Computed values

r²SCAN+rVV10 predicts that Cs2ScI5 in I4mm has an energy above hull of 66 meV/atom, a cohesive energy of 3.22 eV/atom, a density of 4.00 g/cm³ and a formation energy with spin-orbit coupling of -1.577 eV/atom.